DFT results

[r2SCAN meta-GGA] K₂Se₂S [No. 36]: E_f = -0.9 eV/atom
[PET-OMat-S (machine-learned potential)] TiW2 [I4/mmm]: E_f = 0.0 eV/atom